Calculations on NbTaW2 (P4/mmm) with PBE+rVV10L yield a volume of the conventional unit cell of 67.54 Å³, a number of formula units Z of 1 and a volume per atom of 16.89 Å³. Calculations on the hafnium zirconium chloride HfZr₃Cl₈ (R3m, rhombohedral) with optB88-vdW yield a volume of the conventional unit cell (hexagonal axes) of 768.5 Å³, a number of formula units Z of 3 and a volume per atom of 21.35 Å³.